compound  symmetry  functional  result
c-ZrO2  -  GGA-PBEsol  unit-cell volume (12 atoms) 130.1 Å³; volume per atom 10.84 Å³
MnP2O7  P6_3/m  r²SCAN+U  volume of the conventional unit cell (20 atoms) 244.8 Å³
Co4PdS8  C2/m  r²SCAN  unit cell volume (Z = 2) 413.1 Å³
Mg2Sb  Fm-3m  DFT-LDA  unit-cell volume 313.0 Å³; number of atoms in the cell 12
MoSSe  P63mc  DFT-LDA  unit-cell volume 108.3 Å³; number of formula units Z 2; volume per atom 18.06 Å³
W2SeTe3  P3m1  rev-vdW-DF2  unit cell volume 144.9 Å³; number of formula units Z 1
Sn3Y2Si  C222_1  HSE  conventional cell volume (24 atoms) 625.9 Å³
AgLiAu6  Cmmm  MACE-MPA-0 (machine-learned potential)  cell volume V (Z = 2) 282.0 Å³
HfCo2ZnO6  C2/m  r²SCAN+U  unit cell volume 836.0 Å³; number of formula units Z 8; volume per atom 10.45 Å³
AlCuNi2  P4/mmm  MS-B86bl  unit cell volume 45.06 Å³; number of atoms in the cell 4; volume per atom 11.27 Å³
La3SrTe4  Cmmm  GGA-PBEsol  volume of the conventional unit cell 531.4 Å³; number of atoms in the cell 16
Co4WNb5  P4/mmm  r²SCAN  cell volume V (10 atoms) 146.1 Å³
TaYO4  P2/c  DFT-LDA  conventional cell volume (12 atoms) 141.0 Å³; volume per atom 11.75 Å³
Sn2OF5  C2/m  r²SCAN+rVV10  unit-cell volume (32 atoms) 448.6 Å³
Nb2PtTe6  C2/m  r²SCAN+D3(BJ)  cell volume V 474.8 Å³; number of formula units Z 2
tetradymite-type Hf2PTe2  R-3m  r²SCAN  volume of the conventional unit cell (hexagonal axes) 387.3 Å³; number of atoms in the cell 15